Calculated properties

[r²SCAN] Sc₃Sb₂Se (#164): net magnetic moment = 0.00 μB per formula unit
[LAK] Ca2SbVO6 (P21/c) (remark: another spin order may be lower): net magnetic moment = 1.83 μB per formula unit
[r²SCAN] NaPdPS4 (I4/mcm): net magnetic moment = 0.00 μB per formula unit
[r2SCAN+rVV10] cubic perovskite europium(II) titanate: net magnetic moment = 0.00 μB per formula unit
[r²SCAN] NaCo₂As₂ (#139): net magnetic moment = 0.00 μB per formula unit
[r²SCAN] Ti₆RhGa₅ (#123) (remark: the magnetic order is undecided): net magnetic moment = 0.71 μB per formula unit
[r²SCAN] BeB₂C₂ (#59): net magnetic moment = 0.00 μB per formula unit
[r²SCAN] cubic Sc2O3 (Ia-3): net magnetic moment = 0.00 μB per formula unit
[r²SCAN] MnFeIr₂Co₂In₂ (#23) (remark: another spin order may be lower): net magnetic moment = 9.81 μB per formula unit
[r²SCAN] dimanganese phosphide (#129): net magnetic moment = 0.00 μB per formula unit
[DFT-LDA] FrRuCl₆ (#148) (remark: not the ground state): net magnetic moment = 3.00 μB per formula unit
[r2SCAN+U] KSrVF6 (P-31c): net magnetic moment = 2.00 μB per formula unit
[r²SCAN] Ti₂MnFeRuCu (#99) (remark: the magnetic order is undecided): net magnetic moment = 0.59 μB per formula unit
[r²SCAN] TiTa₂C₃ (#139): net magnetic moment = 0.00 μB per formula unit
[r²SCAN] Na₂EuO₂ (#164) (remark: the magnetic order is undecided): net magnetic moment = 6.97 μB per formula unit
[B3LYP] CaGe3Se4 (Cc): net magnetic moment = 0.00 μB per formula unit
[r2SCAN+D4] Nb₂Mo₂O₁₁ (#12): net magnetic moment = 0.00 μB per formula unit
[GGA-PBEsol] LaGd3Cd12 (P-6m2) (remark: another spin order may be lower): net magnetic moment = 21.84 μB per formula unit
[r²SCAN] FePdNi (#44): net magnetic moment = 4.04 μB per formula unit
[r²SCAN] NbBe (#63): net magnetic moment = 0.00 μB per formula unit
[r²SCAN] Mg2MnH7 (P42nm): net magnetic moment = 0.00 μB per formula unit
[r²SCAN] Sc₄TiPd₅ (#123): net magnetic moment = 1.02 μB per formula unit
[r²SCAN] Cr₃SnC₆SbTe₂ (#11) (remark: the magnetic order is undecided): net magnetic moment = 2.98 μB per formula unit
[r²SCAN] Hf2Zr3SnSb3 (Cmcm): net magnetic moment = 0.00 μB per formula unit